Formula; Space group; Theory; Remark; Result
Sc5MgSi; P-1; DFT-r2SCAN; the magnetic order is undecided; total spin moment per formula unit 0.00 μB
CuSbP2Se6; R-3; r2SCAN+rVV10; -; magnetic moment 0.00 μB per formula unit
Mg6NiRh5; Immm; DFT-r2SCAN; -; magnetic moment per formula unit 0.00 μB
Fe4Ni3; I4/mmm; DFT-r2SCAN; -; magnetic moment per formula unit 13.76 μB
cesium hexafluorotantalate (CsTaF6); Fm-3m; DFT-PBE; -; magnetic moment 0.00 μB per formula unit
Rb3GdCl6; R-3c; r2SCAN+rVV10; the magnetic order is undecided; total spin moment per formula unit 7.0 μB
MgNb2O4; P63/mmc; DFT-r2SCAN; -; total spin moment per formula unit 0.00 μB
scacchite (manganese(II) chloride); -; vdW-DF2; in its own antiferromagnetic order; total spin moment 0.00 μB/formula unit
Li4U3NpS8; R-3m; DFT-r2SCAN; -; total magnetic moment per formula unit 13.00 μB
CuAl2O4; Fd-3m; MVS; -; net moment 1.00 μB/formula unit
Fe2CoPt; I-4m2; DFT-r2SCAN; another spin order may be lower; net moment m per formula unit 8.21 μB
Pb2BrF3; P31m; DFT-PBE; -; net moment 0.00 μB/formula unit
calcium nitride chloride (Ca2NCl); R-3m; DFT-r2SCAN; -; magnetic moment 0.00 μB/formula unit
MnCo2B4; Immm; DFT-r2SCAN; -; total spin moment 0.00 μB per formula unit
Ca2SBr2; P-3m1; DFT-r2SCAN; -; total magnetic moment 0.00 μB per formula unit
BaCu4Se3; P4/mmm; DFT-r2SCAN; -; total spin moment per formula unit 0.00 μB
RaPdTl; P-62m; DFT-r2SCAN; -; magnetic moment per formula unit 0.00 μB
HgSeS2; P-421m; r2SCAN+rVV10; -; magnetic moment 0.00 μB/formula unit
KCrF3; I4/mcm; DFT-PBE; other calculations of this phase find no net moment; net magnetic moment 4.0 μB/formula unit
CdOsF6; R-3; DFT-r2SCAN; other calculations of this phase find no net moment; magnetic moment 2.00 μB/formula unit
Mg(NH2)2; Ibam; r2SCAN+D3; -; net magnetic moment 0.00 μB per formula unit
PFeNi2O6; R3; DFT-PBE; another spin order may be lower; net magnetic moment 5.0 μB/formula unit
RbLi2CrO3; Cmcm; PBE+U; another spin order may be lower; magnetic moment per formula unit 3.00 μB
Co4NiAl5; P4/m; PW91; another spin order may be lower; magnetic moment per formula unit 1.03 μB
CaCdSe2; R-3m; r2SCAN+rVV10; -; magnetic moment per formula unit 0.00 μB
Cs2MoCdF6; Fm-3m; DFT-r2SCAN; another spin order may be lower; total magnetic moment per formula unit 4.00 μB
CaPtSn; F-43m; DFT-r2SCAN; -; net magnetic moment 0.00 μB/formula unit
U2PtC2; I4/mmm; MVS; -; total spin moment 3.70 μB/formula unit
TiCrTa2O8; Imm2; DFT-HSE06; another spin order may be lower; net magnetic moment 4.00 μB per formula unit
Fe3As2O8; P-1; HISS; another spin order may be lower; total magnetic moment 12.00 μB/formula unit
GdPtAl4Ge2; R-3m; DFT-PBEsol; another spin order may be lower; net magnetic moment 7.00 μB per formula unit
In2V2O7; Fd-3m; r2SCAN+U+rVV10; -; total spin moment 2.00 μB per formula unit